Simulation summary

[PBE+U] CsK2MnF7 (No. 127): unit-cell volume = 391.2 Å³, number of atoms in the cell = 22, volume per atom = 17.78 Å³
[r²SCAN] Li4ZrGa6Al9 (R-3m): unit-cell volume (hexagonal axes) = 972.0 Å³, number of atoms in the cell = 60
[r²SCAN] BaBeSiO4 (F-43m): unit-cell volume (28 atoms) = 402.4 Å³
[GGA-PBE] Sn3Ge5 (No. 6): unit-cell volume = 459.4 Å³, number of formula units Z = 2
[GGA-PBEsol] vanadium nitride (No. 225): unit-cell volume = 67.56 Å³, number of formula units Z = 4
[GGA-PBE] LuGaAl6O12 (No. 146): unit-cell volume (hexagonal axes) = 568.5 Å³, number of formula units Z = 3
[PBE+D3] CsCuS6 (No. 2): unit-cell volume (Z = 4) = 795.8 Å³
[PET-OMAD-S (machine-learned potential)] NaLaRuH6 (No. 216): unit-cell volume (Z = 4) = 381.3 Å³, volume per atom = 10.59 Å³
[GFN1-xTB (tight binding)] Ge6SiC (P3m1): unit-cell volume (Z = 1) = 170.0 Å³, volume per atom = 21.24 Å³
[GGA-PBEsol] Na3BiSe4 (No. 217): unit-cell volume (Z = 2) = 410.6 Å³, volume per atom = 25.66 Å³
[PET-MAD-S 1.6 (machine-learned potential)] rock-salt AgF (Fm-3m): unit-cell volume = 119.4 Å³, number of atoms in the cell = 8
[SevenNet-l3i5 (machine-learned potential)] Cs2Ga2As2O (No. 12): unit-cell volume = 395.6 Å³, number of formula units Z = 2
[PET-OMAD-S (machine-learned potential)] SnGeSe2 (No. 123): unit-cell volume = 95.74 Å³, number of formula units Z = 1
[HSE] In3VNi2Se6 (P-62m): unit-cell volume = 265.0 Å³, number of formula units Z = 1
[MACE-MPA-0 (machine-learned potential)] Y2C3N6 (C2/m): unit-cell volume (22 atoms) = 285.5 Å³
[r²SCAN] TiCo2Be (No. 225): unit-cell volume = 170.2 Å³, number of atoms in the cell = 16, volume per atom = 10.64 Å³